Simulation summary

Calculations on Cr4MnGa (space group C2/m, monoclinic) with DFT (r2SCAN) yield an energy above the ground-state hull of 51 meV/atom, an atomization energy per atom of 3.36 eV/atom, a total density of states (TDOS) at EF of 0.74 per eV per atom, a band-structure Sommerfeld coefficient γ_band of 10.38 mJ/(mol K²) and a calculated density of 6.79 g/cc.
With DFT (r2SCAN), we obtain for Mg3Zn2 (space group P42/mnm, tetragonal) an energy above the ground-state hull of 3 meV/atom, an atomization energy per atom of 1.71 eV/atom, a total density of states (TDOS) at EF of 0.34 per eV per atom, a band-structure Sommerfeld coefficient γ_band of 3.95 mJ/(mol K²) and a calculated density of 3.62 g/cc.
With PBEsol+DMFT, we obtain for BaNbAuAs2 (space group I-4m2) (on the lattice of BaNbNiAs2) a γ of 13.440 mJ/(mol K²).
Calculations on CaCm(PO4)2 (space group P-1, triclinic) with DFT (r2SCAN) yield an energy above the ground-state hull of 80 meV/atom, an atomization energy per atom of 5.82 eV/atom, a total density of states (TDOS) at EF of 0.41 per eV per atom, a band-structure Sommerfeld coefficient γ_band of 1.17 ×10⁻⁴ k_B/K per atom, a calculated density of 5.57 g/cc and a total magnetization of 6 μB per formula unit.